DFT results

orthorhombic Rb₃SeS₂ (No. 55); G0W0 from HSE06; least direct gap by G0W0 from HSE06 3.72 eV; excess of the least direct gap over the band gap by G0W0 from HSE06 0.07 eV